Simulation summary

[r²SCAN with HSE06 band edges] monoclinic Mg2Si2AsP3 in C2, aluminum dopant on a silicon site (Al_Si): unpaired electrons (charge 0) = 1, unpaired electrons (charge -1) = 0.00
[r²SCAN] Mg2Nb2O7 in P-1: energy above hull = 45 meV/atom, cohesive energy = 6.24 eV/atom, density = 4.12 g/cm³
[r²SCAN+U] rhombohedral barium manganese carbonate in R-3: quadrupole coupling size (Mn) = 1.43 MHz, highest NQR line (Mn) = 0.430 MHz, field gradient Vzz (C) = 2.94 ×10²¹ V/m², field gradient's asymmetry (C) = 0.00, field gradient Vzz (O) = -12.3 ×10²¹ V/m², field gradient's asymmetry (O) = 0.99
[r²SCAN] orthorhombic ScAl5 in Cmmm: mean Bader basin volume (Sc) = 11.6 Å³, mean Bader basin volume (Al) = 17.9 Å³
[GGA-PBEsol] orthorhombic SrCaMn4Ge4 in Cmmm: density of states within about 0.2 eV of the Fermi level = 0.527 states/eV per atom, spin polarisation near the Fermi level = -34.27 %, largest spin moment on one atom = 2.174 μB
[r²SCAN] tetragonal La2Sc2Sn2O in I4/mmm: states at the Fermi level = 0.33 per eV per atom
[r²SCAN] monoclinic In6Ga in C2/m: permittivity at 633 nm (ε1) = -36, permittivity at 633 nm (ε2) = 21
[HSE06] tetragonal LiYS2 in P4/mmm: computed band gap = 1.27 eV
[r²SCAN+rVV10] orthorhombic SiNF in Pmn2_1: nearest neighbours (Si–F) = 1.59 Å, nearest neighbours (Si–N) = 1.72 Å
[HSE06] Li2Cu2TiS4 in I-42m: computed smallest direct gap = 2.933 eV
[r²SCAN] tetragonal Zr12AgZn3 in P4/mmm: interband ε2 (3 eV) = 12, interband ε2 (5 eV) = 5.8
[r²SCAN] Ti3Ru4Al in R-3m: interband ε2 (3 eV) = 29, interband ε2 (5 eV) = 13